First-principles data

compound & functional & result \\
\hline
rhombohedral In$_{6}$WO$_{12}$(0001)/trigonal Mg$_{3}$Sb$_{2}$(0001) & r2SCAN+rVV10 & work of separation 1.21 J/m²; shortest distance across 1.99 Å; interface dipole 0.956 eV \\
Pm-3n Mo3Ge(100) on Pm-3m Sr3SnO(100) & r2SCAN+rVV10 & work of separation 2.50 J/m²; shortest distance across 2.93 Å; contact potential 0.593 eV \\
rhombohedral Bi(0001)/face-centered cubic Ag(111) & r2SCAN+rVV10 & work of separation 0.972 J/m²; shortest distance across 2.83 Å; contact potential -0.579 eV \\
cubic Rb$_{2}$Se(110)/orthorhombic BiInO$_{3}$(100) & r2SCAN+rVV10 & work of separation 0.81 J/m²; shortest distance across 2.67 Å; interface dipole -2.31 eV \\